compound & space group & case & method & remark & result \\
\hline
F8 Ge2 Zr1 & C2/m, No. 12 & ultrathin sheet, number of layers: 2 & r2SCAN+rVV10 & - & cleavage energy E_cl 0.2 J m-2 \\
Na2Ni(SeO4)2·2H2O & P-1 & - & r2SCAN+U and HSE06 & - & ε_∞ 2.67; lattice contribution to the permittivity ε_latt 4.16; refractive index n 1.63; birefringence magnitude 0.056; R (below E_g) 0.058; electronic dipole polarizability 17.2 Å³ per formula unit \\
Al4AsS3 & I4/mmm & +2.4% uniaxial strain along [001] & HSE & - & near-Fermi-level density of states (DOS, window half-width ≈ 0.2 eV) 0.290 states/eV per atom; E_strained − E_unstrained 3.626 meV atom⁻¹; uniaxial stress (tension positive) 2.421 GPa \\
ordered Cd0.75Zn0.25Se & R3m, No. 160 & at the lattice parameters of Cd3ZnS4 & HSE & - & calculated electronic band gap 1.9 eV \\
Bi4Cu3V2O14 & P-1 & - & r2SCAN+U & - & size of the spin moment per copper atom with spin-orbit interaction included 0.68 μB \\
Ag2 Br6 Rb2 Sr1 & C2/m, No. 12 & - & r2SCAN+rVV10 & - & main component V_zz of the EFG tensor at Rb -0.90 ×10²¹ V/m²; EFG asymmetry parameter η at the Rb site 0.45; absolute value of the nuclear quadrupole coupling constant of rubidium 2.91 MHz; highest ν_NQR(Rb) 1.51 MHz; main component V_zz of the EFG tensor at Ag 12.1 ×10²¹ V/m²; EFG asymmetry parameter η at the Ag site 0.56 \\
LaAgZn & Imm2 & - & r²SCAN & - & hyperbolic bandwidth 0.00 eV; avg. Im ε_inter for λ from 800 to 2500 nm 50 \\
Fe1 Nb4 Si1 (0 0 1) surface & P4/mcc, No. 124 & top layer a half layer of FeSi, then 4 Nb & r²SCAN & - & vacuum work function 4.3 eV \\
CuCo5S8 & F-43m & - & r²SCAN & - & K_0 116 GPa \\
Cs2 Li2 Pa1 Te4 & C2/m, No. 12 & - & r2SCAN+rVV10 & - & energy above hull (E_hull) 0.0 meV atom⁻¹; cohesive energy 3.70 eV atom⁻¹; ρ_calc 5.28 g/cc; formation enthalpy with spin-orbit coupling -1.283 eV atom⁻¹ \\
In4 Mg2 Sr3 & C2/m, No. 12 & - & r²SCAN & - & volume-normalized absorption cross section of a small nanosphere in water (400–700 nm) 21 μm²/μm³; volume-normalized absorption cross section of a small nanosphere in water (700–1350 nm) 6.1 μm²/μm³ \\
ZrVB3 & Cmcm & - & r²SCAN & - & ρλ along the worst axis 27.4 ×10⁻¹⁶ Ω m² \\
HfTeO5 & C2/c & (110) surface, ending in O over O and 2 Te, from the bulk band edges & HSE & - & surface EA 5.3 eV \\
monoclinic Cr3Te4 & - & - & r2SCAN+rVV10 & - & Δa/a (%) per 1% ΔV/V 0.41; per cent change in b-axis length for a unit-cell volume change of 1 per cent 0.28; % change in c per 1% change in cell volume 0.32 \\
Li2 O4 Si1 Sr1 & I-42m, No. 121 & - & r²SCAN & - & ρ_calc 3.62 g/cc; cohesive energy 5.51 eV atom⁻¹ \\
K2 Pr1 S4 Sb1 & P-1, No. 2 & - & HSE & 4f levels left out & calculated electronic band gap 2.0 eV \\
Ag3 Cu2 Mn3 & Immm, No. 71 & at the lattice parameters of Mn3Cu2Zn3 & GGA-PBEsol & - & calculated electronic band gap 0.0 eV \\
La5Si3/Si (111) interface, with segregated Pt & - & - & r²SCAN & - & interface energy -0.56 J m-2 \\
ordered In0.8Al0.1Ga0.1P0.6Sb0.4 & C2, No. 5 & - & r²SCAN & - & E_form -0.3 eV atom⁻¹ \\
F6 Sb1 Tl1 & R-3m, No. 166 & - & r2SCAN+U & - & ρ_calc 5.46 g/cc; decomposition energy (negative if stable) 6 meV atom⁻¹ \\
CaCrO4 & I41/a & at 600 K & r²SCAN & - & Λ_median of heat-carrying phonons 3.4 nm; median phonon group velocity (heat-carrying modes) 2.9 km/s; τ_median of heat-conducting phonons 1.2 ps \\
C16H13Cl3N2O3S & P-1, No. 2 & - & r2SCAN+rVV10 & - & C 2p orbital occupancy per atom 2.6; mean energy of the filled carbon 2p states measured from the valence band edge -5.17 eV; H 1s orbital occupancy per atom 0.7; mean energy of the filled hydrogen 1s states measured from the valence band edge -4.84 eV; O 2p orbital occupancy per atom 4.6; mean energy of the filled oxygen 2p states measured from the valence band edge -3.49 eV \\
Ba8 Bi6 O21 & P-1, No. 2 & - & HSE & - & calculated electronic band gap 0.0 eV \\
Ti5Te & Cmmm & - & r²SCAN & - & magnetic moment per atom 0.0 μ_B/atom \\
Li5Mg7 & C2/m & - & r²SCAN & - & plasma frequency ω_p 5.70 eV; r.m.s. Fermi speed 8.89 ×10⁵ m/s; interconnect figure of merit ρλ 14.2 ×10⁻¹⁶ Ω m²; minimum plasma frequency 5.32 eV; maximum plasma frequency 5.96 eV; resistivity–mean free path product along the best axis 12.7 ×10⁻¹⁶ Ω m² \\
Ge3 La2 Rh4 Sb1 & P-4m2, No. 115 & - & r²SCAN & - & L* (CIELAB colour) 73; CIELAB red-green coordinate a* 1; color parameter b* 4; chroma C* 4 \\
Ga2 Pd8 Te1 & C2/m, No. 12 & - & r²SCAN & - & E_form -0.4 eV atom⁻¹ \\
TiO2 (110) (P4_2/mnm)/InAs (110) (F-43m) heterointerface & - & - & r2SCAN+rVV10 with HSE06 band edges & - & VBO (TiO2 − InAs) -1.87 eV; CBO (TiO2 − InAs) 1.22 eV \\
Ca1 Mn6 P4 & P-6m2, No. 187 & - & r²SCAN & - & DOS at E_F 0.52 per eV per atom \\
Ag3 Cu1 S2 & I4_1/a, No. 88 & (001) biaxial strain, ε_∥ = +1.6%, ε_⊥ = 0 & GGA-PBEsol & - & median optical excitation energy 3.352 eV; E_strained − E_unstrained 2.098 meV atom⁻¹; average in-plane stress (tensile positive) 1.290 GPa \\
Ag0.625Cu0.375InSe2 & I-42d & random alloy & r2SCAN+rVV10 & - & average Ag–Se bond length 2.63 angstrom; average Cu–Se bond length 2.42 angstrom \\
Ag1 Co1 W2 & Pmm2, No. 25 & 2 GPa & EAM (force field) & - & V/N 16 A^3/atom \\